First-principles data

K2S3Si (C2/m, no. 12)
functional: DFT-HSE06
net magnetic moment: 0.00 μB/formula unit

Al3C3Y (P63/mmc, no. 194)
functional: DFT-r2SCAN
total magnetic moment: 0.00 μB per formula unit

Ga2S4Sr (Cccm, no. 66)
functional: DFT-r2SCAN
magnetic moment: 0.00 μB/formula unit

BaCrSe3 (P21, no. 4)
functional: r²SCAN+rVV10
remark: the magnetic order is undecided
magnetic moment per formula unit: 3.0 μB

HfSbTc2 (Fm-3m, no. 225)
functional: DFT-r2SCAN
net moment: 0.00 μB/formula unit

AgNd2RbS4 (Cmcm, no. 63)
functional: r²SCAN+rVV10
remark: 4f moments left out
total magnetic moment: 0.00 μB per formula unit

V5F12 (C2)
functional: r²SCAN+U
total spin moment per formula unit: 7.00 μB

La5Ge3 (P63/mcm)
functional: r²SCAN+rVV10
total magnetic moment: 1.40 μB/formula unit

BFeO4Pb (Pnma, no. 62)
functional: r²SCAN+rVV10
net magnetisation: 0.00 μB per formula unit

BePtSe3 (R3m, no. 160)
functional: r²SCAN+rVV10
magnetic moment per formula unit: 0.00 μB

Fe2Si5Ti4 (Ibam, no. 72)
functional: DFT-r2SCAN
net magnetic moment: 0.00 μB/formula unit

CrFeHO5 (P-1, no. 2)
functional: DFT-r2SCAN
net moment: 0.00 μB/formula unit

Co2Cu3 (R-3m, no. 166)
functional: DFT (LDA)
remark: other calculations of this phase find no net moment
total magnetic moment per formula unit: 2.84 μB

BiK (P21/c, no. 14)
functional: r²SCAN+rVV10
total magnetic moment per formula unit: 0.00 μ_B

CaMnO3 (Pnma)
functional: r²SCAN+U
total magnetic moment: 0.00 μB/formula unit

PS4Sc5 (Immm, no. 71)
functional: DFT-r2SCAN
total magnetic moment: 0.00 μB/formula unit

GeNiSe (P213, no. 198)
functional: DFT-r2SCAN
net magnetic moment: 0.00 μB per formula unit

ZrTi2N3 (P-3m1)
functional: DFT-r2SCAN
total magnetic moment per formula unit: 0.00 μB

MgO4Zn3 (Cm, no. 8)
functional: DFT-r2SCAN
net magnetic moment: 0.00 μB per formula unit

Cu3O4Sr (P4/mmm, no. 123)
functional: r²SCAN+U
magnetic moment: 0.00 μB per formula unit

AlDyLa2 (P4/mmm, no. 123)
functional: DFT-r2SCAN
remark: 4f moments left out
total magnetic moment per formula unit: 0.00 μB

Cu3CdSbS5 (Pm)
functional: r²SCAN+rVV10
magnetic moment: 0.00 μB per formula unit

MoWVSe6 (Cm)
functional: rev-vdW-DF2
remark: another spin order may be lower
total spin moment: 0.53 μB per formula unit

Al2Cu2Se3Te (C2, no. 5)
functional: DFT-r2SCAN
total spin moment: 0.00 μB/formula unit

F6InSbV (P3, no. 143)
functional: TASK
net magnetic moment: 3.00 μB per formula unit

CoFe4MnSb4 (I-4, no. 82)
functional: DFT-r2SCAN
remark: the magnetic order is undecided
net magnetic moment: 17.57 μB/formula unit

Fe2Sb3 (R-3c)
functional: DFT-HSE06
remark: other calculations of this phase find no net moment
total magnetic moment per formula unit: 5.27 μB

AlLaPt (Pnma, no. 62)
functional: DFT-PBEsol
magnetic moment: 0.00 μB/formula unit

BiScSe3 (R-3, no. 148)
functional: r²SCAN+rVV10
net magnetisation: 0.00 μB per formula unit

Mg2CdFeSb8O24 (Pmmm)
functional: r²SCAN+U
magnetic moment per formula unit: 0.00 μB

MnSbSiO8 (C2221)
functional: r²SCAN+rVV10
net magnetic moment: 0.00 μB per formula unit

Be5Co3Pd4 (P4/mmm, no. 123)
functional: DFT-r2SCAN
remark: the magnetic order is undecided
total spin moment: 5.23 μB/formula unit